When bismuth-I is calculated with PBE+D3(BJ), the conventional cell volume (hexagonal axes) is 207.1 Å³ and the number of atoms in the cell is 6.
When wurtzite AlSb in P63mc is calculated with r2SCAN, the unit cell volume (Z = 2) is 117.8 Å³ and the volume per atom is 29.46 Å³.
When Rh7Pt in No. 225 is calculated with r2SCAN, the unit-cell volume (Z = 4) is 445.1 Å³.
We ran r2SCAN on LaLu2Cu3Si3 in No. 187 and found that its unit-cell volume (9 atoms) is 167.4 Å³.
When Ga4AlP4As in No. 44 is calculated with PET-OMat-S (machine-learned potential), the volume of the unit cell is 428.0 Å³ and the number of formula units Z is 2.
When Sn2GeSi5 in Cm is calculated with MACE-MPA-0 (machine-learned potential), the volume of the conventional unit cell is 386.8 Å³ and the number of atoms in the cell is 16.
We ran r²SCAN+rVV10 on CuAu-ordered GaAlAs2 and found that its unit cell volume is 90.44 Å³, its number of atoms in the cell is 4 and its volume per atom is 22.61 Å³.
When Pd2SnGe in Pmn21 is calculated with r2SCAN, the volume of the conventional unit cell is 142.3 Å³ and the number of formula units Z is 2.
When MnFe5Ga4 in Pmmm is calculated with r2SCAN, the unit cell volume (10 atoms) is 129.0 Å³.
We ran r2SCAN on ferroelectric sodium nitrite and found that its volume of the unit cell is 102.5 Å³ and its number of atoms in the cell is 8.
We ran r²SCAN+D3(BJ) on Ga4Ge4Te3S in No. 6 and found that its unit cell volume (12 atoms) is 317.4 Å³.
When Pb2SeSO6 in Pm is calculated with PBEsol, the volume of the conventional unit cell is 150.2 Å³ and the number of atoms in the cell is 10.
We ran HSE06+D3(BJ) on α-bismuth telluride and found that its volume of the unit cell (hexagonal axes) is 485.4 Å³ and its number of formula units Z is 3.
We ran PBEsol on NaLuSO in Fdd2 (remark: doubtful: the cell's symmetry or starting geometry may have kept it from a lower structure) and found that its unit-cell volume is 536.7 Å³ and its number of formula units Z is 8.
We ran r2SCAN on YAlGe in No. 187 and found that its volume of the conventional unit cell (3 atoms) is 62.04 Å³.
When CsRbGdLuO4 in P2/m is calculated with r²SCAN+rVV10, the unit-cell volume is 139.4 Å³ and the number of atoms in the cell is 8.
When ZrTaNb2N4 in No. 156 is calculated with OFR2, the cell volume is 86.79 Å³ and the number of formula units Z is 1.
When V6WMo in No. 123 is calculated with SevenNet-l3i5 (machine-learned potential), the unit-cell volume is 112.2 Å³, the number of formula units Z is 1 and the volume per atom is 14.03 Å³.
When AgMg2InTe4 in No. 121 is calculated with r2SCAN, the conventional cell volume is 542.9 Å³ and the number of formula units Z is 2.
When Pb3O2I2 in No. 12 is calculated with r²SCAN+rVV10, the unit cell volume is 390.3 Å³ and the number of atoms in the cell is 14.
We ran HSE06+D3 on In3Ga5Se5S3 in No. 156 and found that its unit-cell volume is 410.3 Å³ and its number of atoms in the cell is 16.
We ran PET-OMAD-S (machine-learned potential) on ScGa4AlSb6 in P3m1 and found that its unit cell volume is 354.8 Å³ and its number of formula units Z is 1.
We ran r2SCAN on Rb2AgTlI4 in No. 10 and found that its unit cell volume (Z = 1) is 345.0 Å³.
When HfZrTi2O8 in Pmmm is calculated with PBE, the volume of the conventional unit cell is 142.4 Å³ and the number of formula units Z is 1.
When Ba3Fe2Sc2Nb2As2N6S in No. 139 is calculated with r2SCAN, the cell volume is 637.9 Å³ and the number of formula units Z is 2.
When InZr4Se8 in No. 166 is calculated with r²SCAN+rVV10, the volume of the conventional unit cell (hexagonal axes, Z = 3) is 1075 Å³.
We ran PBEsol on MnVB6 in No. 8 and found that its unit cell volume is 118.1 Å³ and its number of atoms in the cell is 16.
When YGe3 in No. 63 is calculated with HSE06, the volume of the conventional unit cell is 328.6 Å³ and the number of formula units Z is 4.
When AlBAs2 in R3m is calculated with MACE-MPA-0 (machine-learned potential), the cell volume (hexagonal axes) is 444.1 Å³ and the number of atoms in the cell is 24.
We ran PET-OMAD-S (machine-learned potential) on alpha-tin in No. 227 and found that its unit cell volume (8 atoms) is 278.3 Å³.
When beryllium sulfate in No. 9 is calculated with PBE, the unit cell volume is 301.7 Å³ and the number of atoms in the cell is 24.
We ran r2SCAN on Tl2CaS2 in No. 164 and found that its cell volume V (5 atoms) is 142.7 Å³.